First-principles data

## C₁₂H₇N₃OS (Cc)
r2SCAN+rVV10 results
energy above hull: 303 meV/atom
cohesive energy: 5.34 eV/atom
density: 1.52 g/cm³

## TlCaF₅ (C2/c)
r²SCAN results
energy above hull: 63 meV/atom
cohesive energy: 4.13 eV/atom
density: 4.78 g/cm³
formation energy with spin-orbit coupling: -2.883 eV/atom

## FrPa₂F₁₁ (Ibam)
r²SCAN results
energy above hull: 5 meV/atom
density: 4.36 g/cm³
formation energy with spin-orbit coupling: -3.935 eV/atom

## LiMnH4P4O14 (P-1)
r2SCAN+U+rVV10 results
energy above hull: 13 meV/atom
density: 2.76 g/cm³

## Tl₂V₈O₂₁ (C2/m)
r²SCAN results
energy above hull: 10 meV/atom
cohesive energy: 5.62 eV/atom
density: 4.71 g/cm³
formation energy with spin-orbit coupling: -2.347 eV/atom

## Ca₅Ga₂As₆ (Pbam)
r²SCAN results
energy above hull: 0.0 meV/atom
cohesive energy: 3.69 eV/atom
density: 4.22 g/cm³
experiment: density 4.11 g/cm³ (orthorhombic, directly measured)

## Zr₂AtBr₅ (Amm2)
r2SCAN+rVV10 results
energy above hull: 7 meV/atom
density: 5.00 g/cm³
formation energy with spin-orbit coupling: -1.429 eV/atom

## NdYBr5 (P21/m)
r2SCAN+rVV10 results
remark: 4f levels left out
energy above hull: 0.0 meV/atom
density: 5.07 g/cm³
net moment without 4f moments: 0.00 μB per formula unit

## K₃GaS₃ (C2/m)
r2SCAN+rVV10 results
energy above hull: 0.0 meV/atom
cohesive energy: 3.48 eV/atom
density: 2.40 g/cm³

## K2Pu3O8(TeO3)2 (P-1)
r2SCAN+U results
energy above hull: 75 meV/atom
density: 6.04 g/cm³

## C₇H₁₁N₃O₅ (P2₁)
r2SCAN+rVV10 results
energy above hull: 220 meV/atom
cohesive energy: 4.63 eV/atom
density: 1.67 g/cm³

## Pb2CeCl8 (C2/m)
r2SCAN+rVV10 results
energy above hull: 52 meV/atom
cohesive energy: 3.70 eV/atom
density: 4.30 g/cm³
formation energy with spin-orbit coupling: -1.735 eV/atom

## NaTl₃In₄I₈ (R3̄m)
r2SCAN+rVV10 results
energy above hull: 48 meV/atom
cohesive energy: 2.57 eV/atom
density: 5.41 g/cm³
formation energy with spin-orbit coupling: -0.628 eV/atom

## Rb₂AgU₃S₈ (Cm)
r2SCAN+rVV10 results
energy above hull: 61 meV/atom
cohesive energy: 4.90 eV/atom
density: 4.88 g/cm³
formation energy with spin-orbit coupling: -1.520 eV/atom

## HfS2 (R-3m)
r2SCAN+rVV10 results
energy above hull: 7 meV/atom
cohesive energy: 6.08 eV/atom
density: 5.87 g/cm³
formation energy with spin-orbit coupling: -1.796 eV/atom
experiment: HfS2 (P-3m1): density 6.18 g/cm³ (pycnometry)

## Sm₃Au₃Sb₄ (I4̄3d)
r2SCAN+rVV10 results
remark: 4f levels left out
energy above hull: 0.0 meV/atom
density: 10.32 g/cm³
formation energy with spin-orbit coupling: -0.997 eV/atom